Calculated properties

When Mn1 Pt2 Ti1 (space group P4/mmm, #123) (cell parameters taken from ZrMnPt2) is calculated with GGA-PBEsol (remark: doubtful), the element-resolved orbital moment for the most magnetic element is 0.043 μB.
When Co2 Mn1 Sn1 (space group Fm-3m, #225) is calculated with DFT-LDA, the element-resolved orbital moment for the most magnetic element is 0.027 μB.